Computed values

When CaZrBi2 (R-3m) is calculated with TPSS, the volume of the conventional unit cell (hexagonal axes, 12 atoms) is 358.9 Å³.